Computed values

r2SCAN+rVV10 predicts that orthorhombic AcSbTe (Pnma, orthorhombic) has a cell volume V of 409.1 Å³ and a number of formula units Z of 4.
r²SCAN predicts that tetragonal Fe$_8$Ag (I4/mmm, tetragonal) has a cell volume V (18 atoms) of 224.5 Å³ and a volume per atom of 12.47 Å³.
r²SCAN predicts that hexagonal Hf$_5$Sn$_3$O (P6$_3$/mcm, hexagonal) has a cell volume V of 342.5 Å³ and a number of atoms in the cell of 18.
LDA gives tetragonal Tl$_2$InGaSe$_4$ (I$\bar{4}$2m, tetragonal) a cell volume V of 407.8 Å³, a number of atoms in the cell of 16 and a volume per atom of 25.49 Å³.
SevenNet-l3i5 (machine-learned potential) predicts that orthorhombic MgCd$_3$Ga$_5$ (Fmm2, orthorhombic) (remark: doubtful: it relaxed to a cell whose proportions differ from the given one's by over 8%) has a cell volume V of 749.8 Å³, a number of atoms in the cell of 36 and a volume per atom of 20.83 Å³.
r²SCAN gives orthorhombic Ag$_2$GeS$_2$Te (Imm2, orthorhombic) a cell volume V of 303.4 Å³ and a number of formula units Z of 2.
PBEsol predicts that rhombohedral Ru$_2$CoNiSi$_8$ (R$\bar{3}$m, rhombohedral) has a cell volume V (hexagonal axes) of 500.6 Å³, a number of formula units Z of 3 and a volume per atom of 13.91 Å³.
PBEsol predicts that rutile SnO$_2$ (P4$_2$/mnm, tetragonal) has a cell volume V (Z = 2) of 72.69 Å³ and a volume per atom of 12.12 Å³.
r²SCAN predicts that monoclinic Zn$_2$MoO$_5$ (C2/m, monoclinic) has a cell volume V of 441.9 Å³, a number of formula units Z of 4 and a volume per atom of 13.81 Å³.
PBEsol gives rhombohedral ZrTaC$_2$ (R$\bar{3}$m, rhombohedral) a cell volume V (hexagonal axes) of 141.2 Å³, a number of formula units Z of 3 and a volume per atom of 11.76 Å³.
r²SCAN predicts that LaAu (Pnma) has a cell volume V (Z = 4) of 220.5 Å³.
PET-MAD-S 1.6+D3(BJ) (machine-learned potential) predicts that monoclinic ZrO$_2$ (P2$_1$/c, monoclinic) has a cell volume V (12 atoms) of 140.2 Å³ and a volume per atom of 11.68 Å³.